[r2SCAN] B4Al3Sb4As3 in R3m: density = 4.869 g/cm³, mean distance to the nearest neighbour = 2.300 Å, lattice constant a = 3.837 Å, lattice constant c = 67.09 Å, mean distance from the B site to its 4 nearest neighbours = 2.302 Å
[r2SCAN] Li2BaMg10 in Fmmm: density = 2.01 g/cm³, energy above competing phases = 26 meV/atom, cohesive energy = 1.76 eV/atom, states at Fermi level = 0.56 per eV per atom
[r2SCAN+rVV10] Na3Cu26 in P4/mmm: density = 7.11 g/cm³, energy above competing phases = 52 meV/atom, cohesive energy = 3.77 eV/atom, states at Fermi level = 0.29 per eV per atom
[r2SCAN] HfOsP in P-62m: density = 14.7 g/cm³
[r2SCAN+rVV10] Sc2V3Sb4 in P-1: density = 6.26 g/cm³, energy above competing phases = 40 meV/atom, cohesive energy = 4.44 eV/atom, states at Fermi level = 0.31 per eV per atom
[r2SCAN+rVV10] Bi2CrSbS6 in P2_1/m: density = 5.54 g/cm³, energy above competing phases = 30 meV/atom, cohesive energy = 3.56 eV/atom
[r2SCAN] Mn3Ga2Al2 in C2/m: density = 6.01 g/cm³, energy above competing phases = 37 meV/atom, cohesive energy = 3.45 eV/atom, states at Fermi level = 0.38 per eV per atom
[r2SCAN+rVV10] HfZr4Se5Te5 in P3m1: density = 6.155 g/cm³, mean distance to the nearest neighbour = 2.773 Å, lattice constant a = 3.887 Å, lattice constant c = 32.50 Å, mean distance from the Zr site to its 6 nearest neighbours = 2.779 Å
[r2SCAN] rock-salt MgSe in Fm-3m, no spin: density = 4.19 g/cm³, cohesive energy = 3.58 eV/atom; vs lab value: MgSe (phase not stated): cohesive energy = 662 kJ/mol (heats of formation); MgSe (rock salt, Fm-3m): density = 4.21 g/cm³
[r2SCAN] ZnGa2GeAs4 in I-42m: density = 5.29 g/cm³, energy above competing phases = 1 meV/atom, cohesive energy = 3.15 eV/atom
[PBEsol] Mg2Ir2Si in Immm: density = 9.30 g/cm³, energy above competing phases = 20 meV/atom, states at Fermi level = 0.39 per eV per atom
[r2SCAN] a-Fe75Co15B10 (at.%) (remark: a learned potential made the glass; some cells are partly ordered): density = 7.67 g/cm³
[r2SCAN+rVV10] IrGe2 in Fm-3m: density = 10.92 g/cm³, energy above competing phases = 59 meV/atom, cohesive energy = 5.45 eV/atom, states at Fermi level = 0.38 per eV per atom
[r2SCAN] Ni2BeSi3 in P-4m2: density = 4.73 g/cm³, cohesive energy = 4.88 eV/atom, states at Fermi level = 0.264 per eV per atom
[r2SCAN] Ni2ScS4 in C2/m: density = 4.01 g/cm³, energy above competing phases = 109 meV/atom, cohesive energy = 4.56 eV/atom, states at Fermi level = 0.41 per eV per atom
[r2SCAN+rVV10] CoRhBi2 in Pmm2: density = 10.63 g/cm³, cohesive energy = 3.81 eV/atom, states at Fermi level = 0.679 per eV per atom
[r2SCAN] TbNi2P2 in I4/mmm: density = 8.05 g/cm³, energy above competing phases = -13 meV/atom, states at Fermi level = 0.31 per eV per atom
[r2SCAN+D4] Li2LuCu2Te4 in R-3m: density = 6.40 g/cm³, energy above competing phases = 33 meV/atom, states at Fermi level = 0.37 per eV per atom
[r2SCAN] TiClF3 in I4_1/a: density = 2.65 g/cm³, cohesive energy = 4.87 eV/atom
[r2SCAN+U] Cs2KU2Si4O14 in P2/m: density = 4.86 g/cm³
[r2SCAN] YScSeS in R3m: density = 4.86 g/cm³, energy above competing phases = 55 meV/atom, cohesive energy = 5.43 eV/atom, states at Fermi level = 0.14 per eV per atom
[r2SCAN+rVV10] Bi3In3S8 in R-3m: density = 5.50 g/cm³, energy above competing phases = 125 meV/atom, cohesive energy = 3.36 eV/atom, states at Fermi level = 0.22 per eV per atom
[r2SCAN] Na2CaTeBr2 in Ibam: density = 3.57 g/cm³, energy above competing phases = 37 meV/atom, cohesive energy = 3.34 eV/atom
[r2SCAN] CaV2O6 in C2/m: density = 3.10 g/cm³, energy above competing phases = -11 meV/atom, cohesive energy = 5.98 eV/atom
[PBEsol] CaCdSn in P6_3/mmc: density = 5.871 g/cm³, mean distance to the nearest neighbour = 2.994 Å, lattice constant a = 4.856 Å, lattice constant c = 7.513 Å, mean distance from the Cd site to its 3 nearest neighbours = 2.803 Å
[r2SCAN] MnCo3B4 in Pm: density = 7.30 g/cm³, energy above competing phases = 56 meV/atom, cohesive energy = 5.55 eV/atom, states at Fermi level = 0.44 per eV per atom
[r2SCAN] Ag2CaO4 in I41/a: density = 5.990 g/cm³, mean distance to the nearest neighbour = 2.064 Å, lattice constant a = 5.939 Å, lattice constant c = 10.06 Å, mean distance from the Ca site to its 8 nearest neighbours = 2.482 Å
[r2SCAN+rVV10] Pb2PtSn3O12 in P2/c: density = 8.79 g/cm³, cohesive energy = 4.56 eV/atom
[r2SCAN+rVV10] W2Te2SeS in P-1: density = 8.93 g/cm³, energy above competing phases = 111 meV/atom, cohesive energy = 4.93 eV/atom, states at Fermi level = 0.03 per eV per atom
[r2SCAN] SrLaAlTcO6 in P2/m: density = 6.35 g/cm³, cohesive energy = 6.24 eV/atom
[r2SCAN] a-Cu69Hf31 (at.%) (remark: a learned potential made the glass): density = 11.2 g/cm³
[r2SCAN] Sr2Pt3ZnSn4 in P-4m2: density = 9.28 g/cm³